First-principles data

Task: estimate the DFT-r2SCAN result for tetragonal Mo2RuPd [I4/mmm].
Answer: elastic stiffness C11 376 GPa, elastic stiffness C12 258 GPa, elastic stiffness C13 196 GPa, elastic stiffness C33 452 GPa, elastic stiffness C44 179 GPa and elastic stiffness C66 220 GPa